Computed values

According to r²SCAN+rVV10, SrS3 (Aea2) has a phonon free energy F_ph(50 K) of 35 meV per atom, a phonon free energy F_ph(100 K) of 30 meV per atom, a phonon free energy F_ph(200 K) of 10 meV per atom, a phonon free energy F_ph(298 K) of -21 meV per atom, a phonon free energy F_ph(600 K) of -157 meV per atom and a phonon free energy F_ph(1000 K) of -396 meV per atom.
According to r²SCAN shifted to the HSE06 gap, KC4N3 (P-1) has an energy at which direct absorption first reaches 1 per micrometre of 5.16 eV, a computed absorption onset relative to the band gap of 0.05 eV, an energy at which direct absorption first reaches 10 per micrometre of 6.07 eV, a direct optical absorption coefficient α at λ = 589 nm of 0.00 per μm and a theoretical maximum power conversion efficiency of a 0.5 μm thick solar cell from direct absorption of 0.0 %.
At the r²SCAN with spin–orbit coupling level, PdCa2O3 (Immm) shows a spin-orbit-induced spin splitting in the valence band of 0.00 meV, a valence-band spin-splitting coefficient α of 0.00 eV Å, a conduction-band spin splitting of 0.00 meV and a spin-splitting strength α in the conduction band of 0.00 eV Å.
At the PET-OMat-S (machine-learned potential) level, CrTa2 (P4/nmm) shows a stiffness matrix element C44 of 29.80 GPa, a VRH Poisson's ratio of 0.417, a speed of sound (longitudinal, polycrystalline) of 4.143 km s⁻¹, a polycrystalline shear wave velocity of 1.565 km s⁻¹ and a Debye temperature from elastic constants of 209.3 K.
According to r²SCAN+U, MgMnP4O12 (C2/c) has a frequency of the highest phonon mode of 1377 1/cm, a frequency of the highest longitudinal optical (LO) mode at the Γ point of 1367 1/cm, an average phonon frequency of 525 1/cm, a T_D derived from the average phonon frequency of 1007 K, a width of the widest forbidden frequency range between phonon bands of 105 1/cm and a zero-point energy (ZPE) of 97.6 meV per atom.
According to DFT (r2SCAN), Ir4MnV3 (Cmmm) has an atomic volume of 14 Å³/atom.
At the DFT (r2SCAN) level, In6PtGe2O9 (Fm-3m) shows a Fröhlich coupling constant α for electrons of 0.686, an electron polaron binding energy E_p of 37 meV, a polaron mass for electrons of 0.19 m_0 and an average energy of the polar longitudinal-optic modes of 53 meV.
According to r²SCAN with HSE06 band edges, the BeTe (110)–CoZn13 interface (remark: this method failed its lab check) has an n-type Schottky barrier of 1.70 eV and a p-type Schottky barrier of 0.71 eV.
At the r²SCAN+rVV10 level, Ga2InTe3 (C2/m) shows a bulk elastic modulus of 22 GPa.
According to r²SCAN+U, TiMn2O6 (P-31m) has an average second-order on-site IFC of Mn atoms of 449 N/m, an average second-order on-site IFC of Ti atoms of 231 N/m and an average second-order on-site IFC of O atoms of 236 N/m.
At the hybrid DFT (HSE06) level, Sn4NiLiNa3O12 (P2/m) shows a computed VBM–CBM gap of 2.6 eV.
According to DFT (r2SCAN), α-Si3N4 (P31c) has a square root of the 1D mean-square displacement of N at 0 K of 4.8 pm, a square root of the 1D mean-square displacement of N at 300 K of 5.9 pm, a square root of the 1D mean-square displacement of Si at 0 K of 3.8 pm and a square root of the 1D mean-square displacement of Si at 300 K of 5.0 pm.
According to PBEsol with spin–orbit coupling, CrB-type TaB has a phonon energy at which the cumulative resistivity at 77 K reaches 50% of its total of 21 meV.
At the r²SCAN+U level, Sr2Mn2CmO7 (I4/mmm) shows an electronic density of states N(E_F) with SO coupling of 0.07 per eV per atom.
According to DFT (r2SCAN), a neutral iridium-on-boron antisite (IrB) in Ir3B2 (Fdd2) (30-site supercell, μ_Ir at the Ir-rich limit) (remark: doubtful) has a defect formation energy of 4.3 eV.
At the r²SCAN with spin–orbit coupling level, Mn2CrSe6 (C2/m) shows a spin contribution to the magnetization of 0.50 T.